Simulation summary

At the r2SCAN meta-GGA level, Ba2Zn2AsPO (space group Cm) shows a rms displacement along one axis at 0 K (Ba) of 0.040 Å, a rms displacement along one axis at 0 K (Zn) of 0.046 Å, a rms displacement along one axis at 0 K (As) of 0.042 Å, a rms displacement along one axis at 0 K (P) of 0.052 Å and a rms displacement along one axis at 0 K (O) of 0.066 Å.
According to r2SCAN meta-GGA, Eu3GaO6 (space group Cmc21) has a rms displacement along one axis at 0 K (Eu) of 0.031 Å, a rms displacement along one axis at 0 K (Ga) of 0.037 Å and a rms displacement along one axis at 0 K (O) of 0.057 Å.
According to r2SCAN meta-GGA, BaPtGe3 (space group I4mm) has a rms displacement along one axis at 0 K (Ba) of 0.037 Å, a rms displacement along one axis at 0 K (Pt) of 0.031 Å and a rms displacement along one axis at 0 K (Ge) of 0.043 Å.
According to r²SCAN+rVV10, BaY2S4 (space group Cmcm) has a rms displacement along one axis at 0 K (Ba) of 0.040 Å, a rms displacement along one axis at 0 K (Y) of 0.040 Å and a rms displacement along one axis at 0 K (S) of 0.053 Å.